Calculated properties

* Y3GaS [P21/m]: r2SCAN+rVV10 energy above hull 64 meV/atom, cohesive energy 5.03 eV/atom, states at Fermi level 0.49 per eV per atom, unenhanced Sommerfeld coefficient 5.75 mJ/(mol K²), density 4.80 g/cm³
* SrCa₂Se₃ [No. 164]: DFT-PBEsol heat capacity at constant pressure at 300 K 146.46 J/(mol K), entropy at 298.15 K 221.76 J/(mol K), long-wavelength refractive index (mean over directions) 2.390, birefringence (extraordinary less ordinary index) 0.004
* Zr₂TiAg [No. 123]: DFT-r2SCAN energy above hull 24 meV/atom, cohesive energy 4.78 eV/atom, states at Fermi level 0.80 per eV per atom, unenhanced Sommerfeld coefficient 7.56 mJ/(mol K²), density 6.99 g/cm³
* RbLa2NbO6 [C2/m]: DFT-r2SCAN vibrational entropy (50 K) 21 J/(mol K), vibrational entropy (100 K) 71 J/(mol K), vibrational entropy (200 K) 166 J/(mol K), vibrational entropy (298 K) 242 J/(mol K), vibrational entropy (600 K) 397 J/(mol K), vibrational entropy (1000 K) 520 J/(mol K)
* Mg₂Cd₂SeTe₃ [No. 42]: PET-OMAD-S (machine-learned potential) lowest optical phonon at the zone centre (negative if imaginary) 38.00 cm⁻¹, mean linear thermal expansion coefficient at 300 K 2.494 10⁻⁶/K, mean Grüneisen parameter at 300 K 0.237, heat capacity at constant pressure at 300 K 190.96 J/(mol K), entropy at 298.15 K 342.32 J/(mol K)
* Si–Ge–Al–O glass (19.3 at.% Si, 8.3 at.% Ge, 6.9 at.% Al and 65.5 at.% O): r2SCAN+rVV10 (remark: a learned potential made the glass) vibrational entropy at 300 K 1.89 k_B per atom, zero-point energy 95.3 meV/atom
* Au2Zn3Al [Cmcm]: DFT-r2SCAN energy above hull 108 meV/atom, cohesive energy 2.64 eV/atom, states at Fermi level 0.22 per eV per atom, unenhanced Sommerfeld coefficient 3.06 mJ/(mol K²), density 9.59 g/cm³, formation energy with spin-orbit coupling -0.188 eV/atom
* Ba₂PtHfO₆ [No. 225]: DFT-r2SCAN vibrational entropy (50 K) 17 J/(mol K), vibrational entropy (100 K) 65 J/(mol K), vibrational entropy (200 K) 159 J/(mol K), vibrational entropy (298 K) 234 J/(mol K), vibrational entropy (600 K) 389 J/(mol K), vibrational entropy (1000 K) 511 J/(mol K)